First-principles data

Within HSE, Si<sub>3</sub>O<sub>3</sub>N<sub>2</sub> (Ima2, no. 46) is found to have a calculated band gap of 6.55 eV.
C<sub>24</sub>H<sub>24</sub>FeN<sub>6</sub>O<sub>2</sub>Se<sub>2</sub> (P-1, no. 2) was studied in r²SCAN+rVV10 shifted to the HSE06 gap, where its calculated onset above band gap equals 0.10 eV, its onset of direct absorption at 10 per μm equals 4.49 eV, its direct absorption at 589 nm equals 0.00 per μm and its efficiency of an ideal solar cell 0.5 μm thick by direct absorption equals 10.4 %.
Within r²SCAN, PtGa<sub>2</sub>Al (Cmcm, no. 63) is found to have a plasma frequency of 5.38 eV, a rms Fermi velocity of 8.36 ×10⁵ m/s, a resistivity times mean free path of 15.3 ×10⁻¹⁶ Ω m², a lowest plasma frequency of 4.69 eV, a highest plasma frequency of 6.19 eV and a resistivity times mean free path along best axis of 12.0 ×10⁻¹⁶ Ω m².
Within r²SCAN, CaMgSe2 (R-3m) (at 600 K) is found to have a cubic forces at classical thermal displacements percent of harmonic of 28, a four phonon percent of heat carrying phonons scattering of 20 and a tunnelling percent of conductivity of 9.
Na<sub>3</sub>LiWO<sub>5</sub> (P-1, no. 2) was studied in r²SCAN, where its energy of formation equals -2.23 eV per atom.
The (010) surface of ScGa (Cmcm) was studied in r²SCAN, where its surface energy equals 0.98 J/m².
Within DD-RSH-CAM, V<sub>N</sub> in SrSi<sub>6</sub>N<sub>8</sub> (Imm2, no. 44) (site 4c at 0.21 0 0.56) (remark: further charges may be stable) is found to have a transition level above valence band (-1/-2) of 4.88 eV, a transition level below conduction band (-1/-2) of 0.51 eV, a transition level above valence band (-2/-3) of 5.07 eV and a transition level below conduction band (-2/-3) of 0.32 eV.
Pd<sub>4</sub>PtZn<sub>5</sub> (P4/mmm, no. 123) was studied in r²SCAN, where its nearest neighbours (Pd–Zn) equals 2.63 Å and its nearest neighbours (Pt–Zn) equals 2.66 Å.